Calculated properties

crystal	symmetry	functional	total spin moment [μB/formula unit]
KNO	C2/m	r2SCAN	0.00
PdPtBi4	P4/mmm, tetragonal	r²SCAN+rVV10	0.00